Computed values

antifluorite lithium telluride; MS2; cell volume 271.7 Å³; number of formula units Z 4
rhombohedral barium cyanamide (BaCN₂) (R3c, No. 161); DFT-r2SCAN; cell volume (hexagonal axes, 72 atoms) 1427 Å³; volume per atom 19.82 Å³
rhombohedral calcium tin oxide (CaSnO₃) (R-3, No. 148); rigid-ion Morse (force field); cell volume (hexagonal axes) 401.2 Å³; number of atoms in the cell 30; volume per atom 13.37 Å³
orthorhombic Ge₂HfO₈Si (Pmmm, No. 47); SevenNet-l3i5 (machine-learned potential); cell volume 121.5 Å³; number of atoms in the cell 12
ZnHfO3 (R-3); r2SCAN+rVV10; cell volume (hexagonal axes) 342.6 Å³; number of atoms in the cell 30
monoclinic Al₃BGa₂N₆ (Cm, No. 8); PET-MAD-S 1.6 (machine-learned potential); cell volume 238.5 Å³; number of atoms in the cell 24
orthorhombic Ag₃GeTe₄ (Pmn2₁, No. 31); DFT-PBEsol; cell volume (Z = 2) 478.9 Å³; volume per atom 29.93 Å³
tetragonal Ba₄GeP (P4/mmm, No. 123); DFT-r2SCAN; cell volume 242.1 Å³; number of atoms in the cell 6; volume per atom 40.35 Å³